First-principles data

1. Pt2Mo3W3 (P-4m2, No. 115), +2.4% isotropic strain within the (001) plane: PET-OMat-S (machine-learned potential) strain energy per atom 10.09 meV/atom, mean in-plane normal stress in the tension-positive convention 4.052 GPa
2. W4Ge3Si5 (Cm, No. 8), +3.6% isotropic strain within the (010) plane: PET-MAD-S 1.6 (machine-learned potential) strain energy per atom 49.73 meV/atom, mean in-plane normal stress in the tension-positive convention 14.96 GPa